Simulation summary

Sc3NiAl4 [No. 229] by LDA -> unit cell volume (16 atoms) 266.9 Å³, volume per atom 16.68 Å³
CaZnPb [No. 186] by r2SCAN -> unit cell volume 148.7 Å³, number of formula units Z 2
Ba2CuTe2F2 [No. 115] by r2SCAN+rVV10 -> unit cell volume (Z = 1) 174.4 Å³
AlN [No. 216] by LDA -> unit cell volume 81.87 Å³, number of formula units Z 4, volume per atom 10.23 Å³
CeCo2Al9 [No. 191] by r2SCAN -> unit cell volume (12 atoms) 203.6 Å³, volume per atom 16.97 Å³
ω-Mo by MACE-MPA-0 (machine-learned potential) -> unit cell volume (3 atoms) 48.84 Å³
ordered CdSe0.6Te0.4 [No. 44] by PBE -> unit cell volume (20 atoms) 638.9 Å³, volume per atom 31.95 Å³
In2Al2As3Sb [No. 160] by PBEsol -> unit cell volume (hexagonal axes, 24 atoms) 647.0 Å³, volume per atom 26.96 Å³
MgHg4S3Se2 [No. 160] by MACE-MPA-0 (machine-learned potential) -> unit cell volume (hexagonal axes, 30 atoms) 833.3 Å³
NaCaTlSi [F-43m] by PET-OMat-S (machine-learned potential) -> unit cell volume (Z = 4) 405.6 Å³, volume per atom 25.35 Å³
Li8ZrSnO8 [Amm2] by PBEsol -> unit cell volume (Z = 2) 379.4 Å³
HfZrNbSb [No. 139] by r2SCAN -> unit cell volume (16 atoms) 334.1 Å³